* PmCuOSe (space group P4/nmm): PBEsol, harmonic harmonic lattice entropy at 298 K from PBEsol phonons 134.0 J/(mol K), minimum phonon wavenumber over wave vectors that double the unit cell (DFT-PBEsol, negative when imaginary) 28 cm⁻¹, ω_max(Γ) (PBEsol, no NAC) 501 cm⁻¹, ⟨ω_ph⟩ from PBEsol 199 cm⁻¹, ZPE (PBEsol) 37.0 meV per atom, PBEsol ω_upper/ω_lower of the first phonon gap (1 if gapless) 1.66
* ThSn2 (space group Cmcm): PBEsol, harmonic harmonic lattice entropy at 298 K from PBEsol phonons 132.9 J/(mol K), minimum phonon wavenumber over wave vectors that double the unit cell (DFT-PBEsol, negative when imaginary) 40 cm⁻¹, ω_max(Γ) (PBEsol, no NAC) 158 cm⁻¹, ⟨ω_ph⟩ from PBEsol 102 cm⁻¹, ZPE (PBEsol) 19.0 meV per atom, ω_upper/ω_lower for the first phonon band gap (PBEsol, 1 if none) 1
* MgNiTi2O6 (space group R3): PBEsol, harmonic harmonic lattice entropy at 298 K from PBEsol phonons 162 J/(mol K), minimum phonon wavenumber over wave vectors that double the unit cell (DFT-PBEsol, negative when imaginary) 125 cm⁻¹, ω_max(Γ) (PBEsol, no NAC) 680 cm⁻¹, ⟨ω_ph⟩ from PBEsol 379 cm⁻¹, ZPE (PBEsol) 70.5 meV per atom, ω_upper/ω_lower for the first phonon band gap (PBEsol, 1 if none) 1
* rocksalt tin arsenide (SnAs): PBEsol, harmonic harmonic lattice entropy at 298 K from PBEsol phonons 84.6 J/(mol K), minimum phonon wavenumber over wave vectors that double the unit cell (DFT-PBEsol, negative when imaginary) 43 cm⁻¹, ω_max(Γ) (PBEsol, no NAC) 97 cm⁻¹, ⟨ω_ph⟩ from PBEsol 111 cm⁻¹, ZPE (PBEsol) 20.6 meV per atom, ω_upper/ω_lower for the first phonon band gap (PBEsol, 1 if none) 1
* CoSnF6 (space group R-3): PBEsol, harmonic harmonic lattice entropy at 298 K from PBEsol phonons 203.2 J/(mol K), minimum phonon wavenumber over wave vectors that double the unit cell (DFT-PBEsol, negative when imaginary) 54 cm⁻¹, ω_max(Γ) (PBEsol, no NAC) 551 cm⁻¹, ⟨ω_ph⟩ from PBEsol 268 cm⁻¹, ZPE (PBEsol) 49.9 meV per atom, ω_upper/ω_lower for the first phonon band gap (PBEsol, 1 if none) 1.21
* RaZnPF (space group P4/nmm): PBEsol, harmonic harmonic lattice entropy at 298 K from PBEsol phonons 141.2 J/(mol K), minimum phonon wavenumber over wave vectors that double the unit cell (DFT-PBEsol, negative when imaginary) 35 cm⁻¹, ω_max(Γ) (PBEsol, no NAC) 309 cm⁻¹, ⟨ω_ph⟩ from PBEsol 164 cm⁻¹, ZPE (PBEsol) 30.4 meV per atom, ω_upper/ω_lower for the first phonon band gap (PBEsol, 1 if none) 1.17